Computed values

* FeO2Cl (C2/m, no. 12): r²SCAN mean distance d_avg of the 2 nearest atoms from the Cl site 2.106 Å